* HfV3Pt4 (space group I4mm): GGA-PBEsol unit cell volume (Z = 2) 242.1 Å³, volume per atom 15.13 Å³
* TiNb₂CN₂ (space group P3m1, #156): GGA-PBEsol unit cell volume 63.35 Å³, number of formula units Z 1
* anti-NiAs-type niobium nitride: r²SCAN unit cell volume 42.62 Å³, number of atoms in the cell 4
* ScYO₂ (space group R-3m, #166): TM unit cell volume (hexagonal axes) 188.2 Å³, number of atoms in the cell 12
* Sc₃S₄ (space group Cmmm, #65): GGA-PBEsol unit cell volume (14 atoms) 268.7 Å³, volume per atom 19.19 Å³
* RbBiZrS4 (space group Pmc21): r²SCAN+rVV10 unit cell volume 713.4 Å³, number of atoms in the cell 28, volume per atom 25.48 Å³
* Y₂MnIr₂ (space group Immm, #71): r²SCAN unit cell volume 202.9 Å³, number of atoms in the cell 10, volume per atom 20.29 Å³
* Mg2RhGe (space group F-43m): r²SCAN unit cell volume 250.1 Å³, number of formula units Z 4
* CdSeS (space group P2₁3, #198): r²SCAN unit cell volume (Z = 4) 276.5 Å³
* Fe₅RuPd₄ (space group Cmmm, #65): GGA-PBEsol unit cell volume (Z = 2) 258.6 Å³
* HfPd2Ag (space group P4/mmm): HISS unit cell volume (4 atoms) 67.41 Å³
* La₂Ir₂ZnPd (space group C2/m, #12): HSE unit cell volume (12 atoms) 231.1 Å³
* SrCa3Sn4O12 (space group Pm): r²SCAN unit cell volume 252.2 Å³, number of atoms in the cell 20
* rock-salt calcium selenide: PET-OMat-S (machine-learned potential) unit cell volume (8 atoms) 212.6 Å³
* Ti₃Ir₂Pt (space group P4/mmm, #123): DFT-LDA unit cell volume 86.77 Å³, number of atoms in the cell 6
* SnGeBi2Se5 (space group Cm): GGA-PBEsol unit cell volume (Z = 2) 498.1 Å³